Computed values

With r2SCAN+rVV10, we obtain for Pb5SnS5Te (P3m1) a volume of the unit cell (Z = 1) of 338.2 Å³.
With r2SCAN, we obtain for CaV$_{2}$O$_{5}$ (Cmcm) a cell volume V of 460.4 Å³, a number of atoms in the cell of 32 and a volume per atom of 14.39 Å³.
Calculations on RbPO3 (P21/c) with PBEsol yield a conventional cell volume of 331.1 Å³ and a number of atoms in the cell of 20.
Calculations on PbCl$_{2}$ (P6$_{3}$mc) with r2SCAN+rVV10 yield a unit cell volume of 168.1 Å³ and a number of formula units Z of 2.
With r2SCAN, we obtain for Pd$_{2}$CuAl (I4/mmm) a unit-cell volume (8 atoms) of 108.6 Å³.
Calculations on Na$_{4}$Mg$_{3}$Sb$_{2}$O$_{10}$ (P1) with r2SCAN yield a volume of the conventional unit cell of 223.8 Å³ and a number of formula units Z of 1.
With PET-OMat-S (machine-learned potential), we obtain for HgMgSe$_{2}$ (R3m) a volume of the conventional unit cell (hexagonal axes) of 345.6 Å³, a number of formula units Z of 3 and a volume per atom of 28.80 Å³.
With PBEsol, we obtain for Sn$_{4}$BiAs$_{2}$ (P1) a cell volume V of 418.2 Å³ and a number of atoms in the cell of 14.
Calculations on Zr$_{2}$Ag$_{3}$Ge (Pmm2) with MACE-MPA-0 (machine-learned potential) yield a unit cell volume of 113.4 Å³ and a number of formula units Z of 1.
Calculations on Ti$_{3}$Ga (Pm$\bar{3}$n) with r2SCAN yield a volume of the conventional unit cell (8 atoms) of 129.2 Å³ and a volume per atom of 16.15 Å³.
Calculations on Pt$_{3}$Hg$_{3}$Ga$_{2}$ (Pm) with PBE yield a cell volume of 167.7 Å³, a number of formula units Z of 1 and a volume per atom of 20.96 Å³.
With r2SCAN, we obtain for LaCeSi$_{3}$ (Cmcm) a unit-cell volume of 452.2 Å³ and a number of formula units Z of 4.
Calculations on TiPt2S5Se (P3m1) with r2SCAN+D3(BJ) yield a unit cell volume of 174.8 Å³ and a number of atoms in the cell of 9.
With r2SCAN, we obtain for spinel MgIn$_{2}$Se$_{4}$ a volume of the unit cell (Z = 8) of 1456 Å³.
Calculations on Mg$_{3}$ZnAg$_{2}$F$_{10}$ (Cm) with HSE06 yield a unit cell volume of 411.6 Å³ and a number of formula units Z of 2.
With EAM (force field), we obtain for WAl$_{3}$ (P4/mmm) a unit cell volume of 67.52 Å³, a number of atoms in the cell of 4 and a volume per atom of 16.88 Å³.